DFT results

r²SCAN + spin-orbit coupling gives pyrite-type SiP2 (Pa-3) (remark: The undoped crystal's own electrons and holes change the coefficient by 10 μV/K or more up to 10²¹ per cm³ at 300 K, up to 10²¹ at 600 K and up to 10²¹ at 900 K, and the second set's often at heavier doping and lower temperature too. Those values hang on the overlap, and on giving electrons and holes the same relaxation time. r2SCAN can close a real gap. HSE06 gives these bands no gap) a undoped Seebeck coefficient (300 K) of 8 μV/K, a undoped Seebeck coefficient (600 K) of 13 μV/K and a undoped Seebeck coefficient (900 K) of 14 μV/K. r²SCAN+rVV10 predicts that Cs3La3UTe8 (R-3m) has a sizes of spin moments (with spin-orbit coupling, U) of 2.02 μB and a net spin moment (with spin-orbit coupling) of 1.91 μB per formula unit. r²SCAN+rVV10 gives Rh2RuTe6 (Pnnm) a net magnetic moment of 0.0 μB/atom. optB88-vdW predicts that La3YAg4Te8 (P1) (remark: doubtful: it includes the strain energy of another functional's geometry) has an energy of mixing from YAgTe2 and LaAgTe2 in the P212121 structure of 2.916 meV/atom. r2SCAN meta-GGA gives IrSiSe (P2_1/c) an electron Frohlich coupling of 0.169, an electron polaron binding of 7.6 meV, an electron polaron mass of 0.43 m_e, a hole Frohlich coupling of 0.177, a hole polaron binding of 8.0 meV and a hole polaron mass of 0.45 m_e. r2SCAN meta-GGA predicts that Rb2TbGaSi4O12 (C2/c) has an electrons per atom (filled shells, Rb 4p) of 6.0, a band centre from the valence band top (filled shells, Rb 4p) of -8.66 eV, an electrons per atom (filled shells, Tb 5d) of 1.2, a band centre from the valence band top (filled shells, Tb 5d) of -2.49 eV, an electrons per atom (filled shells, Ga 4s) of 0.5 and a band centre from the valence band top (filled shells, Ga 4s) of -6.48 eV. DFT (PBEsol) gives Cs3RbTl2In2Te4 (Pm) (remark: doubtful: two programs disagree under PBEsol) a mean electron effective mass of 0.87 m_e. r²SCAN with HSE06 band edges gives antisite Cl on the O sublattice (Cl_O) in Na3OCl (Pm-3m) (growth conditions most conducive to defect formation) a formation energy with Fermi level at valence band top (charge +1) of -1.26 eV, a formation energy with Fermi level at valence band top (charge 0) of 2.30 eV and a formation energy with Fermi level at valence band top (charge -1) of 6.20 eV. r²SCAN+rVV10 predicts that glassy Si0.15Sb0.09Te0.76 (remark: a learned potential made the glass; this method failed its lab check; its conductivities tend to be low) has a Allen-Feldman thermal conductivity (600 K) of 0.117 W/(m K). r2SCAN meta-GGA gives ScIrF6 (R-3) a formation energy of -2.9 eV/atom. r2SCAN meta-GGA predicts that K2Ta15O32 (P-1) has a shear modulus of 71 GPa and a Young's modulus of 179 GPa. RPA+ on r²SCAN's orbitals predicts that Hf-vacancy-assisted migration of Hf-site Ti in polar orthorhombic HfO2 (net charge -4) (remark: this method missed its lab check) has a migration barrier (along [0 0 1]) of 2.50 eV. r²SCAN+U gives CuCd2(AsO4)2 (P-1) a mean Bader charge (Cu) of 1.26 e, a mean Bader charge (Cd) of 1.41 e, a mean Bader charge (As) of 2.81 e and a mean Bader charge (O) of -1.21 e. r2SCAN meta-GGA predicts that Ca8Pd3Ag2 (Cmmm) has a nearest neighbours (Ca–Pd) of 3.03 Å and a nearest neighbours (Ca–Ag) of 3.12 Å. HSE06 hybrid DFT gives RaCuO2 (Cmcm) a sizes of the largest moments within atomic spheres (Cu) of 0.64 μB. r2SCAN meta-GGA predicts that GaAsO4 (C222_1) has a quadrupole coupling size (As) of 11.5 MHz and a highest NQR line (As) of 6.05 MHz. r2SCAN meta-GGA predicts that the (100) facet of Hf3Pd4P3 (Pnma) (HfP termination above Hf) has an outer atoms move out from slab middle (Hf) of -0.19 Å and an outer atoms move out from slab middle (P) of 0.13 Å. r2SCAN meta-GGA predicts that Tl2Cu2ZrS4 (C2/m) has a computed least direct gap with spin-orbit coupling of 0.43 eV. r²SCAN+rVV10 gives Nb2Mo2CN3 (P3m1) (uniaxial strain ∥ [0001]: +2.4%, transverse dimensions constant) a density of states within about 0.2 eV of the Fermi level of 0.336 states/eV per atom. r2SCAN meta-GGA predicts that La2TiIr4Si3 (P-4m2) has a quadrupole coupling size (Ti) of 15.4 MHz and a highest NQR line (Ti) of 3.30 MHz. r²SCAN+rVV10 predicts that C12H12N2O2 (P-1) (at 3 GPa) has a computed band gap of 0.3 eV. r²SCAN+rVV10 predicts that CaSeBr (C2/m) has a nearest neighbours (Se–Se) of 2.41 Å and a nearest neighbours (Ca–Br) of 2.93 Å. DFT (PBEsol) predicts that HfNbO4 (I-4m2) has a density of states within about 0.2 eV of the Fermi level of 0.805 states/eV per atom. r2SCAN meta-GGA gives RbNp2F11 (Ibam) a distance to the next valence band of its spin of 0.00 eV.